Computed values

compound; space group; case; functional; remark; result
SrSn3Se4; Pm; electrons; HSE06+SOC; -; "S (600 K, doping 1e+18 cm⁻³) -545 μV/K; S (600 K, doping 1e+19 cm⁻³) -351 μV/K; S (600 K, doping 1e+20 cm⁻³) -172 μV/K; S (600 K, doping 1e+21 cm⁻³) -58 μV/K"
TiSnSb; Fddd; -; r2SCAN meta-GGA; -; "minimum Ti–Ti interatomic distance 2.81 Å; Ti–Sn nearest-neighbor distance 2.89 Å; Ti–Sb nearest-neighbor distance 2.90 Å"
SrLa2Pd; Cmcm; -; r2SCAN meta-GGA; -; "d ln M/d ln V 1.53; hydrostatic bulk modulus 22.7 GPa"
Na3Ba(NO3)4; R32; -; HSE06 hybrid DFT; -; maximum absolute local magnetic moment on N (atomic-sphere integration) 0.11 μ_B
monoclinic Ir1 Mn2 O4; P2/m; -; DFT (PBEsol); -; formation energy -0.97 eV per atom
rhombohedral Cd4 S3 Se1; R3m; V(S) center, Wyckoff position 3a (0, 0, 0.56); DD-RSH-CAM; further charges may be stable; "(0/2+) level relative to the valence band maximum 1.47 eV; (0/2+) level's depth below the conduction band minimum 0.76 eV"
tetragonal Ca2 Nb1 O4; I4/mmm; -; HSE06 hybrid DFT; -; bulk modulus K 148 GPa
tetragonal Er1 Mo1 O6 Pa1; P42nm; -; r2SCAN meta-GGA; -; "effective mass of conduction electrons within the a–b plane 18 m0; electron effective mass along c 7.6 m0"
tetragonal Cu2 O2 Se1 Te1 Y2; P4mm; -; r2SCAN meta-GGA; -; "Te 5s orbital occupancy per atom 1.7; occupied Te 5s band center relative to the valence band maximum -11.75 eV; Te 5p orbital occupancy per atom 4.8; occupied Te 5p band center relative to the valence band maximum -3.19 eV; Se 4p orbital occupancy per atom 4.9; occupied Se 4p band center relative to the valence band maximum -4.04 eV"
monoclinic Ca2 Mn1 O6 V1; P21/m; -; r2SCAN+U; -; "mean Bader charge on calcium atoms 1.61 e; mean Bader charge on manganese atoms 1.84 e; mean Bader charge on vanadium atoms 2.38 e; mean Bader charge on oxygen atoms -1.24 e"
Al6Sn5; R-3c; -; r2SCAN+rVV10; -; volume per atom 25.0 Å³/atom
triclinic Re1 S4 Tc1 Tl2; P1; -; r2SCAN+rVV10; -; "G 12 GPa; Young's modulus (Y) 31 GPa"
orthorhombic Al1 Li1 O2; Pnma; -; r2SCAN+rVV10; -; magnetic moment per atom 0.00 μB per atom
tetragonal Ba2 Ge4 In1 Mg3; P-4m2; -; r2SCAN meta-GGA; -; "electric field gradient Vzz at Ba -1.91 ×10²¹ V/m²; asymmetry parameter η of the Ba EFG tensor 0.72; magnitude of e²qQ/h at the Ba site 10.9 MHz; highest Ba NQR frequency 5.89 MHz; electric field gradient Vzz at In -1.11 ×10²¹ V/m²; asymmetry parameter η of the In EFG tensor 0.00"
PtGeTe; Pbca; -; r2SCAN meta-GGA; -; calculated band gap 0.10 eV
monoclinic Ca2 F8 Sn1; C2/m; strained +1.5% in shear between [010] and [001]; r2SCAN meta-GGA; -; "E_strain 0.156 meV atom⁻¹; σ_shear 0.240 GPa"
SrLa2Sn2; P4/mbm; -; r2SCAN meta-GGA; -; "Im ε_inter at ħω = 0.5 eV 34; Im ε_inter at ħω = 0.75 eV 25; Im ε_inter at ħω = 1 eV 19; Im ε_inter at ħω = 1.25 eV 20; Im ε_inter at ħω = 1.5 eV 20; Im ε_inter at ħω = 2 eV 18"
triclinic Be1 Cu2 F8 Mg1; P-1; -; r2SCAN meta-GGA; doubtful: the cell and its end members may not have kept one structure; MgCuF4–BeCuF4 mixing energy (P21/c endmembers as reference) 9.048 meV atom⁻¹
rhombohedral Ag1 Au2 Ba6 N1; R3; -; HSE06 hybrid DFT; -; calculated band gap 0.00 eV
2H-CrS2; P63/mmc; Al substituting for Cr, 1 in 8; HSE12s; doubtful; "calculated gap between the highest occupied and lowest unoccupied levels 0.000 eV; cell spin magnetic moment 3 μ_B; maximum site-projected spin moment 2.848 μ_B"
orthorhombic Ni2 Ta3 V1; Fmm2; -; PET-OMat-S (machine-learned potential); -; "VRH shear modulus G 70.60 GPa; Hill-averaged Young's modulus 189.6 GPa; ν_VRH 0.343; speed of sound (longitudinal, polycrystalline) 4.749 km/s; transverse elastic wave velocity in the polycrystal 2.321 km/s; elastic-constant Debye temperature TD 314.6 K"
InAs/AlAs on In0.482Al0.518As(110); -; -; HSE06+SOC; -; "Ec(AlAs) - Ec(InAs) 0.838 eV; Ev(InAs) - Ev(AlAs) 0.610 eV; calculated bandgap of InAs 0.372 eV; calculated bandgap of AlAs 1.82 eV"
(110)-oriented tetragonal Ag1 Cd2 Ga1 Se4 surface; I-42m; terminated by AgGaSe2 over Se, from the bulk band edges; r2SCAN+rVV10; -; surface electron affinity (EA) 4.92 eV
monoclinic Ge2 Si2 Ti3 V1; Pm; -; DFT (PBEsol); -; volume per atom 14.7 Å³/atom
trigonal As4 Ca3 Cu2 Zn2; P-3m1; -; r2SCAN meta-GGA; -; "mean Ca Bader volume 13.7 Å³; mean Cu Bader volume 17.0 Å³; mean Zn Bader volume 15.2 Å³; mean As Bader volume 29.3 Å³"
hexagonal Al1 Se1; P63/mmc; -; r2SCAN+rVV10; -; "pressure coefficient of the band gap dE_g/dP -176 meV/GPa; calculated hydrostatic deformation potential of the gap (dE_g/dlnV) 4.63 eV; hydrostatic bulk modulus 26.2 GPa"
rhombohedral Ge1 Ni2 Sr2; R-3m; -; r2SCAN+rVV10; -; "electric field gradient Vzz at Sr -4.43 ×10²¹ V/m²; asymmetry parameter η of the Sr EFG tensor 0.00; magnitude of e²qQ/h at the Sr site 32.7 MHz; highest Sr NQR frequency 5.44 MHz; electric field gradient Vzz at Ni 3.99 ×10²¹ V/m²; asymmetry parameter η of the Ni EFG tensor 0.00"
I2 Pb3 S2; -; thin (110)-oriented layer, thickness t ≈ 12 Å (ordered-cell indices); HSEsol; -; calculated smallest valence-to-conduction band gap at the same k-point 2.276 eV
Pm-3n Nb3Ge(111) on Fm-3m Na2S(111); -; -; r2SCAN+rVV10 with HSE06 band edges; this method failed a lab check: a barrier's change between two metals on one substrate; "Schottky barrier Φn 0.0731 eV; Schottky barrier Φp 3.51 eV"
tetragonal Ba1 N2 Si1; I-42d; -; r2SCAN meta-GGA; -; "frequency of the lowest Γ-point optical mode (negative values denote imaginary frequencies) 82.48 cm-1; mean electronic dielectric constant ε∞ 5.596; orientationally averaged refractive index in the long-wavelength limit 2.365; signed birefringence (nε − nω) -0.087"
2D heterostructure W0.75Mo0.25Se2/Sb2Te3; -; -; r2SCAN+rVV10 with HSE06 band edges; this method failed a lab check: barrier for holes; Ev(Sb2Te3) - Ev(Mo0.25W0.75Se2) 0.193 eV
cubic Ga1 Ge1 La2; Fm-3m; -; MS2; -; formation energy -0.64 eV per atom